{"compound": "In2AuPd", "space_group": "P-3m1, trigonal", "system": "(10-10) surface, top layer In, then PdAu", "method": "DFT (r2SCAN)", "vacuum work function [eV]": 4.00}
{"compound": "NdTe(100) [Fm-3m] grown on ZnTe(110) [F-43m]", "method": "r²SCAN+rVV10", "shortest distance across the interface [angstrom]": 3.01, "interface dipole [eV]": -0.76}
{"compound": "GaZrPd2", "space_group": "Fm-3m, cubic", "system": "(311) surface", "method": "DFT (r2SCAN)", "surface formation energy [J/m2]": 1.65}
{"compound": "CsTmZnSe3", "space_group": "Cmcm", "method": "r²SCAN+rVV10", "vibrational contribution to the free energy at 50 K [meV/atom]": 21, "vibrational contribution to the free energy at 100 K [meV/atom]": 15, "vibrational contribution to the free energy at 200 K [meV/atom]": -12, "vibrational contribution to the free energy at 298 K [meV/atom]": -50, "vibrational contribution to the free energy at 600 K [meV/atom]": -211, "vibrational contribution to the free energy at 1000 K [meV/atom]": -485}
{"compound": "Ga4YLi", "space_group": "P-6m2, hexagonal", "system": "electrons in the conduction band", "method": "HSE06 + spin-orbit coupling", "300 K Seebeck coefficient when doped to 1e+18 carriers per cubic centimeter [uV/K]": -14, "300 K Seebeck coefficient when doped to 1e+19 carriers per cubic centimeter [uV/K]": -14, "300 K Seebeck coefficient when doped to 1e+20 carriers per cubic centimeter [uV/K]": -15, "300 K Seebeck coefficient when doped to 1e+21 carriers per cubic centimeter [uV/K]": -27}
{"compound": "FeNaO2", "space_group": "P63/mmc, hexagonal", "method": "r²SCAN+U", "G-modulus [GPa]": 73, "E [GPa]": 184}
{"compound": "NbLaBa2O6", "space_group": "C2/m, monoclinic", "system": "Va(Nb) defect", "method": "DD-RSH-CAM", "(3-/5-) charge transition level above the VBM [eV]": 3.14, "(3-/5-) charge transition level below the CBM [eV]": 2.60}
{"compound": "NbCoRhPt", "space_group": "Pmmm", "method": "DFT (r2SCAN)", "G-modulus [GPa]": 131, "E [GPa]": 333, "Poisson's ratio": 0.27, "density [g/cm3]": 13.1, "modulus of hydrostatic compression [GPa]": 245, "universal anisotropy factor A_U": 0.40}
{"compound": "FeLaB", "space_group": "P4/nmm, tetragonal", "method": "r²SCAN + spin-orbit coupling", "m_orb(Fe) for M ∥ c [Bohr magnetons]": 0.042, "local orbital moment on Fe for spin quantisation along the a axis [Bohr magnetons]": 0.046}
{"compound": "SrCa2VCl8", "space_group": "P2/m", "method": "r²SCAN+U+rVV10", "energy above hull (E_hull) [meV/atom]": 50, "density [g/cm3]": 2.61}
{"compound": "NbCu2EuSr2O8", "space_group": "I4/mcm, tetragonal", "method": "r²SCAN+U", "largest sphere-integrated spin magnetic moment [Bohr magnetons]": 6.03, "mean spin-splitting energy over the uppermost 1 eV of the occupied bands [eV]": 0.001, "average spin splitting within 1 eV above the conduction band minimum [eV]": 0.00, "energy by which the best altermagnetic configuration is favored over the best non-altermagnetic one [meV per magnetic atom]": 0.0}
{"compound": "ZnAu2AsS4", "space_group": "I-42m, tetragonal", "method": "rev-vdW-DF2", "remark": "doubtful: it includes the strain energy of another functional's geometry", "ΔH_f [eV per atom]": -0.11}
{"compound": "HgCdTe2", "space_group": "Cm", "method": "HSE06 + spin-orbit coupling", "S (undoped, 300 K) [uV/K]": -613, "S (undoped, 600 K) [uV/K]": -294, "S (undoped, 900 K) [uV/K]": -193}
{"compound": "ZnLaPO", "space_group": "P4/nmm, tetragonal", "system": "(101) surface, 7.3 Å thick layer", "method": "hybrid DFT (HSE06)", "⟨d_NN⟩ [angstrom]": 2.332, "slab thickness between the outermost nuclei [angstrom]": 6.192, "shortest interatomic distance [angstrom]": 2.221}
{"compound": "Mo7W5", "space_group": "C2/m, monoclinic", "method": "DFT (r2SCAN)", "elastic stiffness C11 [GPa]": 472, "elastic stiffness C12 [GPa]": 180, "elastic stiffness C13 [GPa]": 225, "elastic stiffness C22 [GPa]": 518, "elastic stiffness C23 [GPa]": 180, "elastic stiffness C33 [GPa]": 473}
{"compound": "B3 ZnO", "system": "Va(O) defect", "method": "r²SCAN with HSE06 band edges", "remark": "further charges may be stable", "(2+/0) charge transition level above the VBM [eV]": 1.48, "(2+/0) charge transition level below the CBM [eV]": 0.93}